First-principles data

Within r²SCAN, CoAl₁₂ (Im3̄) is found to have a plasma frequency of 6.08 eV, a rms Fermi velocity of 7.63 ×10⁵ m/s and a resistivity times mean free path of 11.2 ×10⁻¹⁶ Ω m².

Within r²SCAN, Na₂MgF₄ (Pbam) is found to have a formation energy of -3.34 eV per atom.

CoCr₂Se₃S (Cm) was studied in r2SCAN and HSE06, where its static dielectric constant equals 15.9.

The (010) surface of BaCu2Sb2Se6 (P-1) (6.8 Å film) was studied in HSE06, where its calculated smallest direct gap equals 1.294 eV.

Within r2SCAN with HSE06 band edges, an Er₃Si₅/InAlAs₂ (110) stack (remark: this method failed a lab check: a barrier's change between two contacts on one III–V crystal; this method failed a lab check: a barrier's change between two nitrides or other such compounds on Si or Ge; 4f levels left out) is found to have an electron barrier of 0.61 eV and a hole barrier of 0.75 eV.

Within r²SCAN, Ba₅Re₃O₁₅(NO₃) (P6₃cm) is found to have a quadrupole coupling size (N) of 0.263 MHz and a highest NQR line (N) of 0.197 MHz.

Within r²SCAN, Sc8Co2Ru (C2/m) is found to have a plasma frequency of 2.02 eV, a rms Fermi velocity of 1.86 ×10⁵ m/s, a resistivity times mean free path of 24.2 ×10⁻¹⁶ Ω m², a lowest plasma frequency of 1.71 eV, a highest plasma frequency of 2.17 eV and a resistivity times mean free path along best axis of 20.8 ×10⁻¹⁶ Ω m².

Within r2SCAN+rVV10, the 121Sb Mössbauer parameters of Y₆Sb₃As₂Se (C2/m) is found to have a mean isomer shift against InSb of 1.56 mm/s.

Within r²SCAN, Y₆RuIn₃ (P2₁/m) is found to have an electrons per atom (filled shells, In 5p) of 2.3 and a band centre from the Fermi level (filled shells, In 5p) of -1.96 eV.

Within HSE06, Mg3Cd2HgS6 (P3m1) is found to have a calculated band gap of 2.07 eV.

barium iridate (Cmcm) was studied in r²SCAN, where its states at the Fermi level per eV per atom of its element (Ba 5d) equals 0.019, its states at the Fermi level per eV per atom of its element (Ir 5d) equals 0.88 and its states at the Fermi level per eV per atom of its element (O 2p) equals 0.20.

Li₃Pd₄Ga₂ (P3̄m1) was studied in r²SCAN, where its permittivity at 633 nm (ε1) equals -13 and its permittivity at 633 nm (ε2) equals 11.